Simulation summary

With DFT (r2SCAN), we obtain for LaRh2SnP (P4/nmm) a free-carrier plasma frequency of 3.69 eV, an rms band velocity at the Fermi level of 5.22 ×10⁵ m/s, a ρ0 × λ of 19.8 ×10⁻¹⁶ Ω m², a minimum unscreened plasma frequency of 3.23 eV, an ωp,max of 3.90 eV and a product of resistivity and electron mean free path along the most favourable axis of 17.0 ×10⁻¹⁶ Ω m². With DFT (r2SCAN), we obtain for Ta8W (I4/mmm) a free-carrier plasma frequency of 6.63 eV, an rms band velocity at the Fermi level of 5.31 ×10⁵ m/s, a ρ0 × λ of 6.30 ×10⁻¹⁶ Ω m², a minimum unscreened plasma frequency of 5.94 eV, an ωp,max of 7.83 eV and a product of resistivity and electron mean free path along the most favourable axis of 4.36 ×10⁻¹⁶ Ω m². Calculations on La3NiPt2 (Pnma) with DFT (r2SCAN) yield a free-carrier plasma frequency of 1.97 eV, an rms band velocity at the Fermi level of 2.37 ×10⁵ m/s, a ρ0 × λ of 32.9 ×10⁻¹⁶ Ω m², a minimum unscreened plasma frequency of 1.48 eV, an ωp,max of 2.55 eV and a product of resistivity and electron mean free path along the most favourable axis of 20.7 ×10⁻¹⁶ Ω m². Calculations on PdAg6Au5 (Immm) with DFT (r2SCAN) yield a free-carrier plasma frequency of 6.99 eV, an rms band velocity at the Fermi level of 11.7 ×10⁵ m/s, a ρ0 × λ of 12.4 ×10⁻¹⁶ Ω m², a minimum unscreened plasma frequency of 6.79 eV, an ωp,max of 7.32 eV and a product of resistivity and electron mean free path along the most favourable axis of 11.5 ×10⁻¹⁶ Ω m².